DFT results

Formula  Space group  Case  Theory  Result
ZrTa2Ga2  P4/mbm  -  r²SCAN  energy above the hull (EAH) 110 meV per atom; cohesive energy 5.83 eV/atom; DOS at E_F 0.54 per eV per atom; unrenormalised electronic heat capacity coefficient 6.35 mJ/(mol K²); ρ_calc 11.29 g cm⁻³; heat of formation with spin-orbit effects included -0.371 eV/atom
ScNiZn4  C2/m  -  r²SCAN  energy above the hull (EAH) 68 meV per atom; cohesive energy 2.70 eV/atom; DOS at E_F 0.42 per eV per atom; unrenormalised electronic heat capacity coefficient 5.88 mJ/(mol K²); ρ_calc 6.71 g cm⁻³
CoNiPd2Cu  I4mm  double counting: fixed, bands: r2scan, kelvin: 600  r²SCAN+DMFT at 600 K with a fixed double counting  percentage of magnetic-ion-derived states at the poorer edge of the DMFT gap E_g, reported as 0 if E_g is zero or set by a wide band 0.00 %; electronic heat capacity coefficient by DMFT 74.5 mJ/(mol K²)
Ti2O(PO4)2  C2/m  -  r²SCAN  heat capacity at constant volume (50 K) 21 J/(mol K); heat capacity at constant volume (100 K) 73 J/(mol K); heat capacity at constant volume (200 K) 157 J/(mol K); heat capacity at constant volume (298 K) 209 J/(mol K); heat capacity at constant volume (600 K) 280 J/(mol K); heat capacity at constant volume (1000 K) 306 J/(mol K)
Sc3Ir4Al  Pmmm  -  r²SCAN  energy above the hull (EAH) 26 meV per atom; cohesive energy 6.60 eV/atom; DOS at E_F 0.09 per eV per atom; unrenormalised electronic heat capacity coefficient 1.68 mJ/(mol K²); ρ_calc 12.27 g cm⁻³; heat of formation with spin-orbit effects included -1.061 eV/atom
CaPd2As2P2  Immm  -  PBEsol+DMFT  electronic specific heat coefficient C_el/T 1.925 mJ/(mol K²)
Hf3TaNi2  Fmm2  -  PBEsol+DMFT  electronic specific heat coefficient C_el/T 10.668 mJ/(mol K²)
Ni2P5O16  P2/c  -  r²SCAN+U  energy above the hull (EAH) 112 meV per atom; DOS at E_F 0.15 per eV per atom; unrenormalised electronic heat capacity coefficient 8.3 mJ/(mol K²); ρ_calc 2.98 g cm⁻³